Calculated properties

* BiScS3 (space group R3c): strained cells' stresses (r2SCAN+rVV10) input longitudinal modulus for the AMSET calculation 104 GPa
* tetragonal Cu₂BeSnTe₄ (space group I4̄): strained cells' stresses (r2SCAN+rVV10) input longitudinal modulus for the AMSET calculation 93 GPa
* trigonal caesium antimony bromide (Cs₃Sb₂Br₉) (space group P3̄m1), temperature: 300, bands: hse06, carriers: holes, doping: 19: strained cells' stresses (r2SCAN+rVV10) input longitudinal modulus for the AMSET calculation 27 GPa
* orthorhombic Ga₂AlN₃ (space group Cmc2₁), temperature: 600, bands: hse06, carriers: holes, doping: 19: strained cells' stresses (r2SCAN) input longitudinal modulus for the AMSET calculation 362 GPa
* rhombohedral bismuth tellurium iodide (BiTeI) (space group R3̄m), temperature: 600, bands: hse06, carriers: electrons, doping: 19: strained cells' stresses (r2SCAN+rVV10) input longitudinal modulus for the AMSET calculation 34 GPa
* orthorhombic indium(II) sulfide (space group Pnnm), temperature: 300, carriers: holes, doping: 19: strained cells' stresses (r2SCAN+rVV10) input longitudinal modulus for the AMSET calculation 63 GPa